At the DFT (PBEsol) level, ZnSF in #5 shows a highest zone-centre vibration of the computed cell of 506.7 cm⁻¹.

According to r2SCAN+D3(BJ), AlNaP₂SeS₅ in #1 has a highest zone-centre vibration of the computed cell of 563.2 cm⁻¹ and an energy of mixing from NaAlP2Se6 and NaAlP2S6 in the C2 structure of 3.691 meV/atom.

At the SevenNet-l3i5+D3(BJ) (machine-learned potential) level, B4Se4ClF3 in Amm2 shows a highest zone-centre vibration of the computed cell of 1242 cm⁻¹.

According to SevenNet-l3i5 (machine-learned potential), Ag₂NaK₃Te₃ in #38 has a highest zone-centre vibration of the computed cell of 134.6 cm⁻¹.

At the PET-OMAD-S (machine-learned potential) level, Pb₂Ba₂SbSe₂Br in #139 shows a highest zone-centre vibration of the computed cell of 148.2 cm⁻¹.

According to DFT (PBEsol), Nb₂CdMgS₇ in #5 has a highest zone-centre vibration of the computed cell of 439.1 cm⁻¹.

According to r2SCAN meta-GGA, MnF₃ in #167 (on the lattice of CoF3) has a highest zone-centre vibration of the computed cell of 552.2 cm⁻¹ and a largest spin moment on one atom of 3.553 μB. Measurements on unstrained MnF3 (monoclinic, C2/c) find an ordered moment of 4 μB (for Mn, neutron diffraction).

According to DFT-LDA, GeSSe in #65 has a highest zone-centre vibration of the computed cell of 423.1 cm⁻¹.

At the PET-OMAD-S (machine-learned potential) level, In2BiSb in P-4m2 shows a highest zone-centre vibration of the computed cell of 167.2 cm⁻¹ and an energy of mixing from InSb and InBi in the F-43m structure of 4.643 meV/atom.

According to PET-OMat-S (machine-learned potential), ScFeAu4 in P4/mmm has a highest zone-centre vibration of the computed cell of 245.2 cm⁻¹.

According to HSE06 hybrid DFT, InWO₄ in #12 has a highest zone-centre vibration of the computed cell of 853.8 cm⁻¹.

According to DFT (PBEsol), LaInOTe2 in Aem2 has a highest zone-centre vibration of the computed cell of 458.9 cm⁻¹.